First-principles data

1. BaNi<sub>2</sub>Al<sub>9</sub> (P6/mmm): DFT (r2SCAN) unscreened free-carrier plasma energy ħω_p 4.12 eV, minimum unscreened plasma energy over polarizations 3.86 eV, energy of the lowest plasmon mode 13.48 eV, quasi-static Q<sub>LSPR</sub> (−ε<sub>1</sub>/ε<sub>2</sub>) at 633 nm 0.15, total solar absorptance of an opaque surface 37 %, luminous transmittance of a 10 nm thick film 13 %
2. Hf<sub>3</sub>Ni<sub>2</sub>RhAl<sub>3</sub> (P-62m): DFT (r2SCAN) unscreened free-carrier plasma energy ħω_p 3.66 eV, minimum unscreened plasma energy over polarizations 2.34 eV, energy of the lowest plasmon mode 16.63 eV, total solar absorptance of an opaque surface 45 %, luminous transmittance of a 10 nm thick film 16 %, spectral width of the hyperbolic regime 0.00 eV